[r2SCAN+rVV10] non-crystalline Ge26Se40S34 (at.%) (remark: a learned potential made the glass): density = 3.476 g/cm³, Young's modulus = 14.286 GPa, mean coordination = 2.520, mean bond length = 2.300 Å, formation energy = -0.178 eV/atom
[r2SCAN+rVV10] non-crystalline (ZrO2)0.52(PbO)0.48 (remark: a learned potential made the glass): density = 6.732 g/cm³, Young's modulus = 56.617 GPa, mean coordination of the cations = 5.374, mean bond length = 2.235 Å, formation energy = -2.695 eV/atom
[DFT (r2SCAN)] rhombohedral InNbO3 [R-3]: density = 4.80 g/cm³, energy above competing phases = 61 meV/atom, cohesive energy = 5.76 eV/atom
[r2SCAN+rVV10] Ga3GeSbAs2 [Imm2]: density = 5.43 g/cm³, energy above competing phases = 44 meV/atom, cohesive energy = 3.42 eV/atom
[DFT (r2SCAN)] trigonal MgLaCuP2 [P3m1]: density = 4.660 g/cm³, mean distance to the nearest neighbour = 2.578 Å, lattice constant a = 4.144 Å, lattice constant c = 6.917 Å, mean distance from the Cu site to its 4 nearest neighbours = 2.527 Å
[DFT (r2SCAN)] monoclinic Y2Fe2Ga2C [C2/m]: density = 6.21 g/cm³
[r2SCAN+rVV10] amorphous Ge16Ag13Te71 (remark: a learned potential made the glass): density = 6.090 g/cm³, Young's modulus = 28.492 GPa, mean coordination = 3.277, mean bond length = 2.803 Å, formation energy = 0.054 eV/atom
[DFT (PBEsol)] triclinic CsSnTe2S [P1]: density = 4.818 g/cm³, mean distance to the nearest neighbour = 2.739 Å, lattice constant a = 7.630 Å, lattice constant b = 7.754 Å, lattice constant c = 7.874 Å, mean distance from S to its nearest neighbour = 2.435 Å
[DFT (r2SCAN)] rocksalt beryllium oxide: density = 3.50 g/cm³, energy above competing phases = 504 meV/atom, cohesive energy = 5.79 eV/atom [observed: BeO (P63mc): cohesive energy = 6.12 eV per atom (heats of formation); BeO (wurtzite, P63mc): density = 3.025 g/cm³ (single crystal)]
[DFT (r2SCAN)] Ruddlesden-Popper barium orthoplumbate: density = 7.29 g/cm³, energy above competing phases = -23 meV/atom, cohesive energy = 4.82 eV/atom [observed: density = 7.34 g/cm³ (tetragonal)]
[DFT (r2SCAN)] tetragonal LiBa4AuC2O10 [I-42m]: density = 5.950 g/cm³, mean distance to the nearest neighbour = 1.856 Å, lattice constant a = 5.838 Å, lattice constant c = 15.35 Å, mean distance from the Au site to its 4 nearest neighbours = 2.002 Å
[r2SCAN+U] orthorhombic Ca3Mo2O7 [Cmc21]: density = 4.62 g/cm³, energy above competing phases = 12 meV/atom
[r2SCAN+rVV10] amorphous In50Zn30Si13Al7 oxide (remark: a learned potential made the glass): density = 5.714 g/cm³, Young's modulus = 97.450 GPa, mean coordination of the cations = 4.897, mean bond length = 2.033 Å, formation energy = -2.020 eV/atom
[DFT (r2SCAN)] tetragonal Bi2InO6 [P42/mnm]: density = 8.27 g/cm³, energy above competing phases = 43 meV/atom, cohesive energy = 3.85 eV/atom, states at Fermi level = 0.19 per eV per atom
[DFT (r2SCAN)] orthorhombic Tm3Pd3Ga8 [Immm]: density = 9.34 g/cm³, energy above competing phases = 2 meV/atom, states at Fermi level = 0.30 per eV per atom
[hybrid DFT (HSE06)] tetragonal Li2NdAlO4 [I-42m]: density = 4.80 g/cm³, energy above competing phases = 27 meV/atom
[hybrid DFT (HSE06)] monoclinic Cs2BaCd2S4 [C2/m]: density = 4.257 g/cm³, mean distance to the nearest neighbour = 2.837 Å, lattice constant a = 17.00 Å, lattice constant b = 4.398 Å, lattice constant c = 8.435 Å, β of the conventional cell = 110.7 °
[r2SCAN+U] La2MnTiO6 [P21/c]: density = 6.19 g/cm³, energy above competing phases = -24 meV/atom
[DFT (r2SCAN)] trigonal Sc4B [P-3m1]: density = 2.93 g/cm³, energy above competing phases = 268 meV/atom, cohesive energy = 4.46 eV/atom, states at Fermi level = 0.67 per eV per atom
[DFT (r2SCAN)] hexagonal ScPo (scandium polonide) [P63/mmc]: density = 7.52 g/cm³, energy above competing phases = 35 meV/atom, cohesive energy = 4.05 eV/atom, states at Fermi level = 0.71 per eV per atom
[DFT (r2SCAN)] triclinic In2HfO5 [P-1]: density = 8.18 g/cm³, energy above competing phases = 72 meV/atom, cohesive energy = 5.68 eV/atom
[DFT (r2SCAN)] hexagonal LaRh3Ga2 [P6/mmm]: density = 9.29 g/cm³, energy above competing phases = -70 meV/atom, cohesive energy = 5.19 eV/atom, states at Fermi level = 0.53 per eV per atom
[DFT (r2SCAN)] monoclinic MgZr4O9 [C2/m]: density = 5.36 g/cm³, energy above competing phases = 64 meV/atom, cohesive energy = 7.14 eV/atom
[DFT (r2SCAN)] orthorhombic Cu9GeV3Se12 [Cmm2]: density = 5.33 g/cm³, energy above competing phases = 112 meV/atom, cohesive energy = 3.77 eV/atom